Task: estimate the r²SCAN result for Al2InN3 in P-3m1, No. 164.
Answer: cell volume 58.14 Å³ and number of atoms in the cell 6

Q: What does r²SCAN give for CdK2FCl3 in Immm, No. 71?
A: The cell volume is 363.7 Å³ and the number of atoms in the cell is 14.

Task: estimate the SevenNet-0 (machine-learned potential) result for Ni9LuYMg in R3m, No. 160.
Answer: cell volume (hexagonal axes, 36 atoms) 491.9 Å³ and volume per atom 13.66 Å³

Q: What does GGA-PBEsol give for Pb3Zn2SeTe4 in R3m?
A: The cell volume (hexagonal axes) is 1056 Å³ and the number of atoms in the cell is 30.